formula & symmetry & method & reflectance at 450 nm [%] & reflectance at 550 nm [%] & reflectance at 633 nm [%] & reflectance at 650 nm [%] \\
\hline
La$_{6}$Ge$_{3}$I$_{5}$ & No. 12 & r2SCAN+rVV10 & 28 & 27 & 26 & 26 \\